Computed values

We ran PBEsol on Sr4Pd3Au5Sn2Ge6 (space group Fmm2) and found that its unit cell volume is 1694 Å³ and its number of atoms in the cell is 80. We ran PBEsol on Ta2Nb4MoW5 (space group Cm) and found that its unit cell volume is 394.1 Å³ and its number of formula units Z is 2.